Within r2SCAN+rVV10, Bi$_{2}$RuLa$_{6}$ (P$\bar{6}$2m) is found to have a plasma frequency of 1.70 eV, a rms Fermi velocity of 2.17 ×10⁵ m/s, a resistivity times mean free path of 40.6 ×10⁻¹⁶ Ω m², a lowest plasma frequency of 1.53 eV, a highest plasma frequency of 2.00 eV and a resistivity times mean free path along best axis of 30.5 ×10⁻¹⁶ Ω m².
HfAuBa$_{2}$Te$_{5}$ (Cmc2$_{1}$) was studied in r2SCAN+rVV10, where its plasma frequency equals 1.55 eV, its rms Fermi velocity equals 3.38 ×10⁵ m/s, its resistivity times mean free path equals 74.1 ×10⁻¹⁶ Ω m², its lowest plasma frequency equals 0.43 eV, its highest plasma frequency equals 2.27 eV and its resistivity times mean free path along best axis equals 35.5 ×10⁻¹⁶ Ω m².